Calculations on a pair made of substitutional S on the O site and the N interstitial (S_{O}–N_{i}) in monoclinic hafnium dioxide in P21/c with r²SCAN (remark: S_O–N_i(+6) may not be converged; S_O–N_i can rearrange into a lower defect; N_i can rearrange into a lower defect; a level of S_O–N_i may be missing) yield a pair binding energy ((S_{O}–N_{i})•••••• formed from S_{O}•••• + N_{i}••, energy released on pairing) of -0.93 eV. With PBE0, we obtain for F on O's site next to a vacancy of In in bixbyite In2O3 in Ia-3 a pair binding energy ((F_{O}–V_{In})′′ formed from F_{O}• + V_{In}′′′, energy released on pairing) of 1.68 eV.